- PrRu4Sb12 (space group Im-3), Pr 3d core level, reference: fcc praseodymium, in space group 225: r2SCAN binding energy shift 1.55 eV, initial state part of the shift 1.26 eV, screening part of the shift 0.29 eV